Simulation summary

Within HSE06+SOC, Sn<sub>3</sub>SeS<sub>2</sub> in P-3m1, #164 is found to have a relaxation-time-normalized electrical conductivity of the undoped crystal parallel to the a axis at room temperature of 0.51 ×10¹⁸ per Ω m s, a relaxation-time-normalized electrical conductivity of the undoped crystal parallel to the a axis at 600 K of 4.7 ×10¹⁸ per Ω m s, a relaxation-time-normalized electrical conductivity of the undoped crystal parallel to the a axis at 900 K of 11 ×10¹⁸ per Ω m s, a σ<sub>c</sub>/τ (undoped, 600 K) of 4.7 ×10¹⁸ per Ω m s and a σ<sub>c</sub>/τ (undoped, 900 K) of 11 ×10¹⁸ per Ω m s.

Within DFT (r2SCAN), the (001) surface of BaV2O6 in C222 (remark: may be polar) is found to have a γ<sub>surf</sub> of 1.7 J m⁻².

Within DFT (r2SCAN), ordered In<sub>0.8</sub>Ga<sub>0.2</sub>As<sub>0.8</sub>Sb<sub>0.2</sub> in I-4m2, #119 is found to have a computed band gap E<sub>g</sub> of 0.0 eV.

Within DFT (r2SCAN), LuAP (LuAlO<sub>3</sub>) is found to have a Pugh's ductility index (B/G) of 1.72, a longitudinal sound velocity v<sub>L</sub> of 6.85 km s⁻¹, a S-wave velocity V<sub>S</sub> of 3.92 km s⁻¹, a mean sound speed of 4.35 km s⁻¹, a T<sub>Debye</sub> of 603 K and a lower limit of lattice thermal conductivity of 1.8 W m⁻¹ K⁻¹.